Ba5Au4Zn (P4/mmm) was studied in DFT-r2SCAN, where its wavelength of the dip in reflectivity equals 410 nm and its reflectivity at the dip wavelength equals 11 %.
Sc<sub>3</sub>Rh<sub>4</sub>Ga<sub>8</sub> (Fm-3m) was studied in DFT-r2SCAN, where its wavelength of the dip in reflectivity equals 400 nm and its reflectivity at the dip wavelength equals 38 %.
Within r2SCAN+rVV10, Sr<sub>2</sub>La<sub>4</sub>P<sub>3</sub>O<sub>2</sub> (I4/mmm) is found to have a wavelength of the dip in reflectivity of 570 nm and a reflectivity at the dip wavelength of 22 %.
Mg<sub>4</sub>IrIn<sub>3</sub> (P4/mmm) was studied in DFT-r2SCAN, where its wavelength of the dip in reflectivity equals 520 nm and its reflectivity at the dip wavelength equals 71 %.